formula & space group & case & functional & result \\
\hline
delta-WC & - & (10-10) biaxial strain, ε = +0.75% & r²SCAN & lowest zone-centre optic mode frequency (negative when imaginary) 547.3 cm-1 \\
TiSiC2 & P3m1 & -2% uniaxial strain along [0001] & GGA-PBEsol & lowest zone-centre optic mode frequency (negative when imaginary) 207.7 cm-1; orientation-averaged phonon thermal conductivity at 300 K 86.08 W/(m K); basal-plane (⊥ c) lattice thermal conductivity at T = 300 K 98.40 W/(m K); lattice thermal conductivity parallel to c (300 K) 61.46 W/(m K); κ$_{l}$,avg (300 K, no isotope scattering) 91.74 W/(m K) \\
C54 TiSi$_{2}$ & Fddd, No. 70 & at 3 gigapascals & GGA-PBEsol & lowest zone-centre optic mode frequency (negative when imaginary) 193.7 cm-1 \\
Ca2PBr & R-3m & - & PET-OMat-S (machine-learned potential) & lowest zone-centre optic mode frequency (negative when imaginary) 65.44 cm-1; orientation-averaged phonon thermal conductivity at 300 K 2.126 W/(m K); basal-plane (⊥ c) lattice thermal conductivity at T = 300 K 2.538 W/(m K); lattice thermal conductivity parallel to c (300 K) 1.302 W/(m K); κ$_{l}$,avg (300 K, no isotope scattering) 2.140 W/(m K) \\